First-principles data

Formula & Functional & Result \\
\hline
Fm-3m Ir(100) on Fm-3m PbS(100) & r2SCAN+rVV10 & shortest distance across the interface 2.37 Å \\
hexagonal Ru₇B₃(112̄0) grown on cubic BAs(110) & r2SCAN+rVV10 & shortest distance across the interface 2.07 Å; dipole-induced potential shift at the interface -0.27 eV \\
Cmcm Fe3Al2Si4(010) on R-3c InBO3(10-14) & r2SCAN+rVV10 & shortest distance across the interface 1.80 Å; dipole-induced potential shift at the interface -0.98 eV \\
cubic Pd(100) grown on orthorhombic Gd₃NbO₇(010) & r2SCAN+rVV10 & shortest distance across the interface 2.05 Å; dipole-induced potential shift at the interface 0.37 eV \\
tetragonal Nb₃B₂(100) grown on tetragonal ZnSnSb₂(100) & r2SCAN+rVV10 & shortest distance across the interface 2.13 Å; dipole-induced potential shift at the interface -1.06 eV \\
P63/m Ba4Ta2O9(0001) on C2/c CaAl4O7(11-1) & r2SCAN+rVV10 & shortest distance across the interface 1.73 Å \\
Pm-3n Nb3Te(110) on Ia-3 Dy2O3(110) & r2SCAN+rVV10 & shortest distance across the interface 1.97 Å; dipole-induced potential shift at the interface 1.81 eV \\
cubic Cr(110) grown on cubic C(110) & r2SCAN+rVV10 & shortest distance across the interface 2.06 Å \\
cubic Al(110) grown on monoclinic InGa₃N₄(010) [wurtzite (11-20)] & r2SCAN+rVV10 & shortest distance across the interface 1.86 Å; dipole-induced potential shift at the interface 0.00680 eV \\
cubic LuS(100) grown on monoclinic Lu₂WO₆(100) & r2SCAN+rVV10 & shortest distance across the interface 2.06 Å; dipole-induced potential shift at the interface -0.92 eV \\
cubic RhSi(100) grown on tetragonal ZnF₂(100) & r2SCAN+rVV10 & shortest distance across the interface 1.69 Å; dipole-induced potential shift at the interface -1.31 eV \\
cubic Al(110) grown on cubic Gd₂O₃(110) & r2SCAN+rVV10 & shortest distance across the interface 1.81 Å; dipole-induced potential shift at the interface 2.81 eV \\
cubic Al(111) grown on hexagonal BaAl₂O₄(0001) & r2SCAN+rVV10 & shortest distance across the interface 1.79 Å; dipole-induced potential shift at the interface 3.16 eV \\
rhombohedral HgIn(011̄2) grown on cubic Rb₂S(111) & r2SCAN+rVV10 & shortest distance across the interface 2.62 Å; dipole-induced potential shift at the interface 2.56 eV \\
Cmce Bi2TeO6(010) on F-43m AlP(100) & r2SCAN+rVV10 & shortest distance across the interface 1.82 Å; dipole-induced potential shift at the interface -1.23 eV \\
cubic ErSb(100) grown on tetragonal GeO₂(100) & r2SCAN+rVV10 & shortest distance across the interface 2.17 Å; dipole-induced potential shift at the interface -1.76 eV \\
hexagonal WN(101̄2) grown on tetragonal ZrO₂(001) & r2SCAN+rVV10 & shortest distance across the interface 1.87 Å \\
tetragonal In(110) grown on monoclinic In₂Ge₂O₇(010) & r2SCAN+rVV10 & shortest distance across the interface 2.11 Å; dipole-induced potential shift at the interface -0.519 eV \\
Fm-3m HoAs(100) on Cmce Ba5Sb4(100) & r2SCAN+rVV10 & shortest distance across the interface 2.61 Å; dipole-induced potential shift at the interface 0.160 eV \\
tetragonal Mn₂Au(103) grown on monoclinic LaVO₄(010) & r2SCAN+rVV10 & shortest distance across the interface 1.92 Å; dipole-induced potential shift at the interface 0.55 eV \\
Im-3m Na(110) on P63/mmc InSe(0001) & r2SCAN+rVV10 & shortest distance across the interface 2.92 Å; dipole-induced potential shift at the interface -1.22 eV \\
tetragonal Ti₃Ge(100) grown on cubic NaH(100) & r2SCAN+rVV10 & shortest distance across the interface 1.91 Å; dipole-induced potential shift at the interface 1.93 eV \\
tetragonal HfSiS(001) grown on cubic ZnS(100) & r2SCAN+rVV10 & shortest distance across the interface 2.73 Å; dipole-induced potential shift at the interface -0.76 eV \\
hexagonal NbN(101̄1) grown on orthorhombic Cs₂S₃(010) & r2SCAN+rVV10 & shortest distance across the interface 2.39 Å; dipole-induced potential shift at the interface 2.21 eV \\